First-principles data

rubidium(I) oxide (Rb2O) (space group R-3m) by WC (remark: doubtful: it includes the strain energy of another functional's geometry) => total energy with respect to the Fm-3m structure 11.42 meV per atom